- Zn14I2O21 (P-31m): r²SCAN net magnetic moment 0.00 μB per formula unit
- NbO2I (P21/m): r2SCAN+D4 magnetic moment 0.00 μB per formula unit
- AgGaTe2 (silver gallium ditelluride) (I-42d): r2SCAN+rVV10 total spin moment per formula unit 0.00 μB
- MgZn2Te3 (I-4m2): r2SCAN+rVV10 magnetic moment per formula unit 0.00 μB
- Co2HfV (P4/mmm): WC (remark: another spin order may be lower) magnetic moment per formula unit 3.03 μB
- BaAgCoF6 (Cc): r²SCAN (remark: another spin order may be lower) total spin moment 4.00 μB/formula unit
- CuCd2AlTe4 (I-4): r2SCAN+rVV10 magnetic moment per formula unit 0.00 μB
- PbPdTe (P213): r2SCAN+rVV10 total magnetic moment 0.00 μB per formula unit
- SmMnSi (P4/nmm): r²SCAN (remark: 4f moments left out) total magnetic moment 0.00 μB/formula unit
- Ba(PF6)2 (barium hexafluorophosphate) (P-3m1): r2SCAN+rVV10 total magnetic moment 0.00 μB/formula unit
- Cs2LiRuO4 (Cmc21): r²SCAN (remark: the magnetic order is undecided) total magnetic moment 1.00 μB/formula unit
- Mn4NBr5 (C2/m): r2SCAN+U+rVV10 net moment per formula unit 0.00 μB
- Li2NiGa (F-43m): GGA-PBEsol total magnetic moment 0.00 μB per formula unit
- BaVS3 (barium vanadium trisulfide) (Cmc21): HSE06+D3 magnetic moment per formula unit 0.00 μB
- Pb3Sb4O9 (R3): r²SCAN net magnetisation per formula unit 0.00 μ_B
- CuAsCl (P-3m1): r2SCAN+rVV10 total spin moment 0.00 μB per formula unit
- Al2SiO2N2 (P2/m): r²SCAN magnetic moment 0.00 μB per formula unit
- Tm2O2(CN2) (P-3m1): r2SCAN+rVV10 (remark: 4f moments left out) net moment 0.00 μB/formula unit
- AgMnP2O7 (P21): PBE+U (remark: another spin order may be lower) total magnetic moment 4.00 μB per formula unit
- BPH3F5 (Cm): r2SCAN+D4 total magnetic moment 0.00 μB/formula unit
- TlAuCl2 (Pa-3): r²SCAN net moment per formula unit 0.00 μB
- Ti6In2ON (Fm-3m): TASK (remark: another spin order may be lower) magnetic moment 7.39 μB/formula unit
- KNbWO6 (P2): r²SCAN total spin moment 0.00 μB/formula unit
- Mn3Pd9Ga3Al (P4/mmm): r²SCAN (remark: the magnetic order is undecided) magnetic moment per formula unit 13.49 μB